Computed values

- Os1 S1 Si1 (space group Pmn2_1), temperature: 300: Boltzmann equation in the hybrid HSE06 directionally averaged HSE06 κ_L at 300 K 38.1 W m⁻¹ K⁻¹, min. principal κ_L (300 K, BTE, HSE06) 34.28 W m⁻¹ K⁻¹, lattice thermal conductivity anisotropy ratio κ_max/κ_min at 300 K (BTE, HSE06) 1.30, average phonon broadening relative to mode frequency at 300 K from the BTE with the HSE06 hybrid functional 0.43 %, fractional contribution of the wave-like channel to κ_ph at T = 300 K (BTE, HSE06 force constants) 0.19 %
- O3 Sc2 (space group R-3c), temperature: 300: Boltzmann equation in the hybrid HSE06 directionally averaged HSE06 κ_L at 300 K 15.8 W m⁻¹ K⁻¹, min. principal κ_L (300 K, BTE, HSE06) 15.81 W m⁻¹ K⁻¹, lattice thermal conductivity anisotropy ratio κ_max/κ_min at 300 K (BTE, HSE06) 1.00, average phonon broadening relative to mode frequency at 300 K from the BTE with the HSE06 hybrid functional 1.39 %, fractional contribution of the wave-like channel to κ_ph at T = 300 K (BTE, HSE06 force constants) 3.11 %; vs measured: O3 Sc2 (bixbyite, Ia-3): thermal conductivity 17 W/(m K) (298 K)